vdW-DF2 gives Pt5TiGe3 (space group Amm2) (on the lattice of Pt5NiGe3) a calculated bandgap energy of 0.00 eV. r²SCAN+rVV10 shifted to the HSE06 gap gives RbCaBr2Cl (space group P4/mbm) a long-wavelength index of refraction of 1.68, an electronic contribution to the dielectric constant of 2.84, a refractive index n (λ = 589 nm) of 1.71, a birefringence Δn at long wavelengths of 0.011, a birefringence at 589 nm of 0.013 and an Abbe number of 38. HSE06 + spin-orbit coupling predicts that hole carriers in SrYAgSe2S (space group Cmcm) has a largest ratio of power factor to scattering time at 600 K with a thermopower of at least 100 μV/K in magnitude of 17 ×10¹⁰ W/(m K² s). r²SCAN+rVV10 predicts that Sc3N2S (space group P63/mmc) has an elastic shear modulus of 127 GPa and an elastic modulus (E) of 305 GPa. r²SCAN+rVV10 predicts that the (1 1 0) surface plane of ordered ScGe0.5Si0.5 (space group Amm2) has a surface energy per unit area of 1.38 J m⁻². r²SCAN+rVV10 predicts that Y5AlTe4 (space group I4/m) has a Fermi-level density of states of 0.36 per eV per atom. r²SCAN predicts that Cu2HfTe3 (space group C2/m) (temperature: 300 K) has a median group velocity vg of the heat carriers in the direction of maximum thermal conductivity of 1.4 km s⁻¹ and a median heat-carrier lifetime in the most thermally conductive direction of 21 ps. r²SCAN gives Sr6GaRu2O12 (space group C2/m) a strontium 4d density of states at the Fermi energy per eV per strontium atom of 0.046, a gallium 4s density of states at the Fermi energy per eV per gallium atom of 0.00, a gallium 4p density of states at the Fermi energy per eV per gallium atom of 0.008, a ruthenium 4d density of states at the Fermi energy per eV per ruthenium atom of 1.65 and an oxygen 2p density of states at the Fermi energy per eV per oxygen atom of 0.13. r²SCAN gives Mg2Zn2S3O (space group Cm) a direction-averaged optical dielectric constant of 4.541 and an isotropically averaged refractive index n(λ → ∞) of 2.131. HSE06 gives NaBaIrF6 (space group P312) a calculated bandgap energy of 4.73 eV. HSE06+D3(BJ) predicts that LuFClI (space group R3m) has a calculated bandgap energy of 3.95 eV. r²SCAN gives Y5Ir2Ag (space group I4/mcm) an enthalpy of formation of -0.65 eV per atom. r²SCAN+rVV10 with HSE06 band edges predicts that the P42/mnm MnO2 (110)/F-43m InP (100) heterojunction, fit 2 has a valence band offset Ev(MnO2) − Ev(InP) of -0.700 eV and a conduction band offset Ec(MnO2) − Ec(InP) of -0.307 eV. r²SCAN + spin-orbit coupling gives free carriers (electrons) in NASICON-type calcium titanium phosphate (remark: The electrons are so heavy that they may hop rather than move in bands, which the calculation assumes) a maximum S²σ/τ at 300 K of 3.1 ×10¹⁰ W/(m K² s), a maximum S²σ/τ at 600 K of 3.1 ×10¹⁰ W/(m K² s) and a maximum S²σ/τ at 900 K of 3.1 ×10¹⁰ W/(m K² s). G₀W₀@r²SCAN predicts that Sr3PbSe2S2 (space group P4/mmm) (start: r²SCAN, carriers: holes) has a single-shot GW effective mass of holes in the lightest direction of 0.14 m₀, a G0W0 hole effective mass along the heaviest direction of 0.26 m₀, an assured hole DOS mass mdh from single-shot GW of 0.16 m₀, a Nv*K* (holes, G_0W_0) of 0.9 and an assured hole complexity factor (G0W0) of 0.9. r²SCAN predicts that potassium tetrahydrogallate (KGaH4) (space group Pnma) has an electronic contribution to the dielectric constant of 2.71, an ε_ionic of 4.01, an optical refractive index of 1.65, a birefringence magnitude of 0.009, a sub-gap reflectivity R of 0.060 and a high-frequency polarizability α∞ of 7.70 Å³ per formula unit.